| crystal | symmetry | functional | remark | result |
|---|---|---|---|---|
| CrSb3Se6S2 | C2/m | rev-vdW-DF2 | - | volume of the unit cell (24 atoms) 592.2 Å³; volume per atom 24.68 Å³ |
| rock-salt lutetium nitride | - | rSCAN | - | volume of the unit cell 105.2 Å³; number of formula units Z 4; volume per atom 13.14 Å³ |
| ordered Ti0.5Zr0.5N | P-6m2 | LAK | - | volume of the unit cell 44.43 Å³; number of atoms in the cell 4 |
| WVSSe3 | P3m1 | PBE+D3(BJ) | - | volume of the unit cell (6 atoms) 113.3 Å³ |
| KNbSe2 | P-6m2 | r2SCAN+rVV10 | - | volume of the unit cell (Z = 1) 90.28 Å³ |
| Ba4HfZrSi4O16 | P4 | DFT-LDA | - | volume of the unit cell (26 atoms) 380.4 Å³ |
| CdBr2 | R-3m | CHGNet 0.3.0+D3(BJ) (machine-learned potential) | - | volume of the unit cell (hexagonal axes) 528.6 Å³; number of formula units Z 6 |
| CeCrO2N | Pnma | r2SCAN meta-GGA | - | volume of the unit cell (20 atoms) 225.8 Å³ |
| RhCo | P-6m2 | PET-OMat-S (machine-learned potential) | - | volume of the unit cell (Z = 1) 25.43 Å³; volume per atom 12.71 Å³ |
| lithium hexafluorostannate | P-31m | r2SCAN+rVV10 | - | volume of the unit cell 94.14 Å³; number of atoms in the cell 9 |
| Ir4NiPd3Si4 | I-42m | r2SCAN meta-GGA | - | volume of the unit cell 330.8 Å³; number of atoms in the cell 24 |
| HfSi3O8 | R3m | DFT-LDA | - | volume of the unit cell (hexagonal axes) 690.4 Å³; number of formula units Z 3 |
| ordered Mo0.5W0.5O3 | P4mm | DFT (PBEsol) | - | volume of the unit cell 111.9 Å³; number of atoms in the cell 8 |
| Na24Er7GaBr48 | P-1 | r2SCAN+rVV10 | - | volume of the unit cell (80 atoms) 2244 Å³ |
| TiV4Cr | F-43m | r2SCAN meta-GGA | doubtful: a missing or small moment may come from starting with too little spin, or none | volume of the unit cell 331.7 Å³; number of atoms in the cell 24 |
| Sc6TeS4 | C2/m | HISS | - | volume of the unit cell (22 atoms) 431.9 Å³ |
| LaVO4 | P21/c | rVV10 | - | volume of the unit cell 341.5 Å³; number of formula units Z 4 |
| SrSnF6 | Fm-3m | PBEsol+D3(BJ) | - | volume of the unit cell (32 atoms) 673.5 Å³ |
| LaY4LiS8 | I-4 | r2SCAN meta-GGA | - | volume of the unit cell (28 atoms) 592.2 Å³ |
| Mg2CdZnO4 | P4mm | PW91 | - | volume of the unit cell 88.11 Å³; number of atoms in the cell 8 |
| Ti3VC4 | Pm-3m | r2SCAN meta-GGA | - | volume of the unit cell (Z = 1) 78.80 Å³ |
| Rb3Mg2MnCl9 | P-3m1 | r2SCAN+U+rVV10 | - | volume of the unit cell (Z = 1) 373.1 Å³ |
| Mo4GaGeC2 | P-6m2 | DFT (PBEsol) | - | volume of the unit cell (8 atoms) 104.3 Å³; volume per atom 13.04 Å³ |
| In5BiSe | C2/m | r2SCAN+rVV10 | - | volume of the unit cell (Z = 20) 4039 Å³; volume per atom 28.85 Å³ |
| KBaTaO4 | I4mm | r2SCAN meta-GGA | - | volume of the unit cell (Z = 2) 217.8 Å³ |
| HfTi7Ta4Fe4 | C2/m | r2SCAN meta-GGA | - | volume of the unit cell 506.6 Å³; number of atoms in the cell 32 |
| MgO | Fm-3m | vdW-DF2 | - | volume of the unit cell (8 atoms) 78.18 Å³ |
| Hg2SbOF6 | Fd-3m | r2SCAN+rVV10 | - | volume of the unit cell 1158 Å³; number of formula units Z 8; volume per atom 14.48 Å³ |
| Ni4GeSi | P4/mmm | HSE06 hybrid DFT | - | volume of the unit cell 75.48 Å³; number of atoms in the cell 6 |
| β′-CuZn | - | vdW-DF | - | volume of the unit cell 27.38 Å³; number of atoms in the cell 2 |
| CdPb4S4Se | R3m | DFT (PBEsol) | - | volume of the unit cell (hexagonal axes) 748.7 Å³; number of atoms in the cell 30 |
| CaZn2WO6 | R3 | DFT (PBEsol) | - | volume of the unit cell (hexagonal axes) 354.2 Å³; number of atoms in the cell 30 |